DFT results

Compound  Symmetry  System  Functional  Remark  Average electron effective mass [m_e]  expt.
Al2Ga2GeAs2Se  #5  -  PBEsol  -  0.07  -
CdAsS2Br  #12  -  AM05  -  0.36  -
GaSbO4  P21/c  -  mTASK  -  0.28  -
SrSnS2  #6  -  r2SCAN  doubtful: the gap is so narrow that the bands may be inverted  0.13  -
Zr(HPO3)2  #164  -  r2SCAN+rVV10  -  1.20  -
Li3DyHo2Te6  #12  -  r2SCAN+rVV10  -  0.39  -
Ba2AgN  R3m  -  AK13  -  0.41  -
rh-In2O3  -  [1-100]–[11-20] shear strain: +2.25%  HLE16  -  0.23  unstrained In2O3 (cubic, Ia-3): electron mass 0.3 m_e
Na2InFeO4  #10  -  PBEsol  doubtful  3.90  -
Pb2Sn2SeS2Te  #38  -  r2SCAN+rVV10  doubtful: the gap is so narrow that the bands may be inverted  0.23  -
GaS  #166  (10-10) in-plane biaxial strain of +1%  HSE06+D3  -  0.53  -
Mg2Ag2AsP  #99  1:1 superlattice  mTASK  -  0.06  -
NaSb5O8  P-1  -  r2SCAN  -  1.80  -
AgGeP  #160  -  mBJ  -  0.22  -
AgC2N3  #152  -  r2SCAN+rVV10  -  0.62  -
Cs2MoBrCl5  #107  -  r2SCAN+U+rVV10  -  3.00  -
CsNa2TaSe3O  #8  -  LAK  -  1.33  -
Fr2MnFe(CN)6  Fm-3m  -  r2SCAN  -  5.50  -
TlCaMnCl5  #15  -  r2SCAN+U+rVV10  -  1.60  -
Pb6HgS6Se  #160  -  PBEsol  -  0.20  -
AgP3Se6  C2  -  r2SCAN+rVV10  -  0.68  -
BaSr3Hf4O12  Amm2  -  LAK  -  0.60  -
RbUO3  #221  -  r2SCAN+U  -  1.90  -
BiMg2ZrO6  #146  -  r2SCAN  -  1.30  -
PtSbP  #198  -  r2SCAN  -  0.22  -
CsCd4P2As  P4/mmm  -  r2SCAN  -  0.24  -
SrPbS2  #123  -  r2SCAN+rVV10  -  0.20  -
Rb4NaH5  R-3m  -  PBEsol  doubtful  0.48  -
IO2  #14  -  r2SCAN+rVV10  -  1.10  -
KNaBaSn  #216  -  TASK  -  0.41  -
Hg2ZnCd3S2Se4  #1  -  r2SCAN  -  0.07  -
Ba3Sr3As2P4  #189  -  r2SCAN+rVV10  -  0.30  -